Calculated properties

According to r2SCAN with HSE06 band edges, K_Er in ScEr3K4O8 (R-3m, #166) (remark: further charges may be stable) has an unpaired electron count excluding 4f shells at charge -1 of 1 and an unpaired electron count excluding 4f shells at charge -2 of 0.00. At the r2SCAN with HSE06 band edges level, Nd_Sr in NiSrF6 (R-3m, #166) (remark: further charges may be stable) shows an unpaired electron count excluding 4f shells at charge +1 of 0.00 and an unpaired electron count excluding 4f shells at charge 0 of 1. According to r2SCAN with HSE06 band edges, Gd_Cu in WSnCu6Se8 (F-43m, #216) (remark: further charges may be stable) has an unpaired electron count excluding 4f shells at charge +2 of 0.00 and an unpaired electron count excluding 4f shells at charge +1 of 1. At the r2SCAN with HSE06 band edges level, Gd_Na in elpasolite ScNaCs2F6 shows an unpaired electron count excluding 4f shells at charge +2 of 0.00, an unpaired electron count excluding 4f shells at charge +1 of 1, an unpaired electron count excluding 4f shells at charge 0 of 2 and an unpaired electron count excluding 4f shells at charge -1 of 3.